Values from experiment

In the laboratory, Nb shows a Sommerfeld coefficient of 7.78 mJ/(mol K²).

In the laboratory, PrOs4As12 (skutterudite, approximate, from fit above 10 K in paramagnetic state) shows a Sommerfeld coefficient of 201 mJ/(mol K²).

In the laboratory, YbAs (in 2 T field, below 1 K) shows a Sommerfeld coefficient of 210 mJ/(mol K²).

In the laboratory, CeIrSi3 (I4mm, BaNiSn3 type) shows a Sommerfeld coefficient of 105 mJ/(mol K²).